First-principles data

| Compound | Space group | Theory | Result |
|---|---|---|---|
| LaSc2Al | P4/mmm, #123 | r2SCAN | La 5d PDOS at E_F (states/eV/La atom) 0.81; La 4f PDOS at E_F (states/eV/La atom) 0.13; Sc 3d PDOS at E_F (states/eV/Sc atom) 0.78; Al 3p PDOS at E_F (states/eV/Al atom) 0.15 |
| Zr3NbFe8 | R3m, #160 | r2SCAN | Zr 4d PDOS at E_F (states/eV/Zr atom) 0.58; Nb 4d PDOS at E_F (states/eV/Nb atom) 1.21; Fe 3d PDOS at E_F (states/eV/Fe atom) 0.47 |